Computed values

Calculations on Ti2SiGe3 (P3m1) with PET-MAD-S 1.6 (machine-learned potential) (remark: doubtful: it relaxed to a cell whose proportions differ from the given one's by over 8%) yield a unit cell volume of 139.2 Å³ and a number of formula units Z of 1. With PBEsol, we obtain for CsCl-type AuMg a unit cell volume of 34.53 Å³ and a number of formula units Z of 1. Calculations on Co2Be (I4/mcm) with r2SCAN yield a volume of the conventional unit cell of 113.4 Å³ and a number of atoms in the cell of 12. Calculations on Sc4BiSe3 (Pmmm) with r2SCAN yield a cell volume (8 atoms) of 176.9 Å³. Calculations on Mg2CrMoO8 (Amm2) with PBEsol yield a volume of the unit cell of 301.9 Å³ and a number of formula units Z of 2. Calculations on ordered MgS0.5Se0.5 (Ima2) with PW91 yield a cell volume (32 atoms) of 795.6 Å³. With r2SCAN, we obtain for Sr3Pd16O32 (P-1) a unit cell volume (Z = 1) of 611.5 Å³ and a volume per atom of 11.99 Å³. With SevenNet-l3i5 (machine-learned potential), we obtain for PuGa2 (P6/mmm) a unit-cell volume (Z = 1) of 61.99 Å³. With optB88-vdW, we obtain for Ag (Fm-3m) a cell volume V (4 atoms) of 73.02 Å³. Calculations on Cu2GeTe3 (Imm2) with PET-OMAD-S (machine-learned potential) yield a unit cell volume of 316.6 Å³ and a number of formula units Z of 2. Calculations on Ba3SrZr4O12 (I4/mmm) with r2SCAN+rVV10 yield a volume of the unit cell of 581.6 Å³ and a number of formula units Z of 2. Calculations on LiLa2RuO6 (C2/m) with r2SCAN (remark: not the ground state) yield a unit cell volume of 241.9 Å³, a number of atoms in the cell of 20 and a volume per atom of 12.10 Å³. Calculations on SrAl2Si2O8 (P-3) with r2SCAN yield a unit-cell volume (Z = 1) of 178.2 Å³. Calculations on Pb2ZrTiO6 (P4/mmm) with PBE yield a unit-cell volume (10 atoms) of 136.5 Å³ and a volume per atom of 13.65 Å³. With PET-OMat-S (machine-learned potential), we obtain for BaNi2Al9 (P6/mmm) a unit cell volume (12 atoms) of 217.6 Å³. With BLYP, we obtain for CsLiAg2Br4 (I222) a volume of the conventional unit cell of 555.6 Å³ and a number of formula units Z of 2. With rev-vdW-DF2, we obtain for AsNS2F6 (C2/m) a unit cell volume of 319.4 Å³ and a number of atoms in the cell of 20. Calculations on C22H30NiS4 (P-1) with r2SCAN+rVV10 yield a volume of the conventional unit cell of 541.5 Å³ and a number of formula units Z of 1. With LDA, we obtain for Sr2CdI6 (P-31m) a volume of the unit cell (Z = 1) of 354.3 Å³. Calculations on KCr3O8 (P21/c) with r2SCAN+U yield a unit cell volume of 341.5 Å³, a number of formula units Z of 2 and a volume per atom of 14.23 Å³. Calculations on Nb2SeI5 (Cc) with r2SCAN+rVV10 yield a conventional cell volume (32 atoms) of 1064 Å³ and a volume per atom of 33.25 Å³. Calculations on NbWAu8 (P4/m) with r2SCAN yield a volume of the conventional unit cell (Z = 1) of 172.3 Å³ and a volume per atom of 17.23 Å³. With vdW-DF3-opt2, we obtain for Ba10Zr4TiS20 (I4/m) a volume of the unit cell of 1883 Å³ and a number of formula units Z of 2. Calculations on TiNbWAl (I4/mmm) with optB88-vdW yield a unit cell volume (Z = 4) of 267.0 Å³. With r2SCAN, we obtain for Zn15Ga (P-6m2) a cell volume (16 atoms) of 236.2 Å³ and a volume per atom of 14.76 Å³. Calculations on Al3PAsSb (Cm) with PET-OMAD-S+D3(BJ) (machine-learned potential) yield a unit cell volume (12 atoms) of 277.8 Å³. Calculations on Li3LaGa2 (C2/m) with r2SCAN+rVV10 yield a cell volume V of 471.1 Å³, a number of atoms in the cell of 24 and a volume per atom of 19.63 Å³. Calculations on WNb (Pm-3m) with r2SCAN yield a unit cell volume of 33.69 Å³ and a number of formula units Z of 1. With PBE, we obtain for Pb2O3 (P21/c) a unit cell volume of 324.0 Å³ and a number of formula units Z of 4. With r2SCAN, we obtain for LiCo2Ni2 (I4/mmm) a unit cell volume (Z = 2) of 110.7 Å³. Calculations on Au2Al (P63/mmc) with PET-OMat-S (machine-learned potential) yield a unit cell volume of 106.2 Å³, a number of atoms in the cell of 6 and a volume per atom of 17.70 Å³. Calculations on Ga3Al2As3PSb (C2) with GFN1-xTB (tight binding) yield a conventional cell volume (40 atoms) of 944.2 Å³.